First-principles data

When a film of LaZn5(10-10) on Er2O2Se(0001) is calculated with r2SCAN+rVV10, the shortest film–substrate distance is 2.08 angstrom and the interface dipole barrier is 1.03 eV. We ran r2SCAN meta-GGA on NiPt3 in P4/mmm and found that its formation energy is -0.1 eV per atom.